First-principles data

diplatinum silicide [I4/mmm, No. 139], at 7.5 GPa
functional: LDA
mean density of states in a window of roughly ±0.2 eV centred on EF: 0.245 states/eV per atom
⟨vF⟩: 10.45 10⁵ m/s

orthorhombic iridium monosilicide
functional: r²SCAN
mean density of states in a window of roughly ±0.2 eV centred on EF: 0.359 states/eV per atom

fcc platinum, +3% biaxial strain in the (001) plane
functional: GGA-PBE
mean density of states in a window of roughly ±0.2 eV centred on EF: 1.842 states/eV per atom
⟨vF⟩: 4.025 10⁵ m/s
polarization-averaged intraband plasma energy: 8.454 eV
ab-plane unscreened plasma frequency: 8.424 eV
ωp ∥ c: 8.512 eV
ρ × λ (directional average): 3.741 10⁻¹⁶ Ω m²
lab value: unstrained Pt (Fm-3m): plasma energy 5.1 eV; unstrained Pt (fcc, Fm-3m): plasma energy 5.15 eV (optical)

L12 TaCo3 [Pm-3m], +2% uniaxial strain along [001]
functional: r²SCAN
mean density of states in a window of roughly ±0.2 eV centred on EF: 0.702 states/eV per atom
⟨vF⟩: 2.968 10⁵ m/s
polarization-averaged intraband plasma energy: 4.391 eV
ab-plane unscreened plasma frequency: 4.356 eV
ωp ∥ c: 4.461 eV
ρ × λ (directional average): 10.87 10⁻¹⁶ Ω m²

Heusler ScPd2Al
functional: LDA
mean density of states in a window of roughly ±0.2 eV centred on EF: 0.464 states/eV per atom
⟨vF⟩: 6.350 10⁵ m/s

TiWRu2 [P4/mmm, No. 123]
functional: GGA-PBE
mean density of states in a window of roughly ±0.2 eV centred on EF: 0.718 states/eV per atom
⟨vF⟩: 4.496 10⁵ m/s

hcp Re [P63/mmc], -2.4% biaxial strain in the (0001) plane
functional: r²SCAN
mean density of states in a window of roughly ±0.2 eV centred on EF: 0.698 states/eV per atom
E(ε) − E(0): 47.81 meV atom⁻¹
mean biaxial stress (tension positive): -22.36 GPa

A15 V3Ge [Pm-3n]
functional: LDA (VWN)
mean density of states in a window of roughly ±0.2 eV centred on EF: 1.512 states/eV per atom